DFT results

Na2 O3 Sn1 in C2/c / DFT (r2SCAN) / unit cell volume (24 atoms): 350.2 Å³
Cu2HgPbS2Te2 in Fmm2 / DFT (PBEsol) / unit cell volume (Z = 4): 824.5 Å³ / volume per atom: 25.76 Å³